Calculations on La4NiPt3Sn2 (space group Cm) (+2% biaxial strain in the (010) plane) with PBEsol yield a volume of 24.1 Å³/atom.
With r²SCAN, we obtain for the (02-21) spinel MgAl5O7N surface (space group R3m) a surface energy of 2.07 J/m2.
Calculations on tetragonal Nb3B2(100)/hexagonal BN(0001) with r2SCAN+rVV10 yield a shortest distance across of 2.42 Å and an interface dipole of 1.09 eV.
Calculations on Ca4InO5 (space group I4/m) with r²SCAN yield an absorption of a small sphere in water (400 to 700 nm) of 1.1 μm²/μm³ and an absorption of a small sphere in water (700 to 1350 nm) of 15 μm²/μm³.
With r2SCAN+rVV10, we obtain for Na2CeSbTe4 (space group P2/m) an electrons per atom (filled shells, Te 5s) of 1.8, a band centre from the valence band top (filled shells, Te 5s) of -10.89 eV, an electrons per atom (filled shells, Te 5p) of 4.7 and a band centre from the valence band top (filled shells, Te 5p) of -2.32 eV.
Calculations on PbCd2S3 (space group C2/c) with r2SCAN-L yield a computed smallest direct gap of 1.416 eV.
Calculations on Al6P5As (space group P-4m2) (-0.8% strain applied along the [001] axis) with GFN1-xTB (tight binding) yield a volume of 21.4 Å³/atom.
With r²SCAN, we obtain for a (001) film of Pd4Au3 (about 10 Å thick ({110} on the underlying cubic axes)) a work function of 4.74 eV.
Calculations on Sr14Nb6O29 (space group P1) with r²SCAN yield an electron density of states mass of 2.8 m_e, an effective density of conduction states at 300 K of 1.2e+20 per cm³, a distance to the next conduction band of 0.11 eV, a hole mass of 8.8 m_e, a hole density of states mass of 7.1 m_e and an effective density of valence states at 300 K of 4.8e+20 per cm³.
With r2SCAN+rVV10, we obtain for C2O2Cl4 (space group P21/c) an electron mass (at 7° from the normal to the bc plane) of 5.3 m_e, an electron mass (along b) of 7.0 m_e and an electron mass (at 7° from c) of 12 m_e.
Calculations on FeIr8 (space group I4/mmm) with r²SCAN yield a volume of 14.0 Å³/atom.
Calculations on Se on P's site next to interstitial H in zinc-blende InP (space group F-43m) with HSE06 yield a transition level above valence band (+2/0) of 0.82 eV and a transition level below conduction band (+2/0) of 0.53 eV.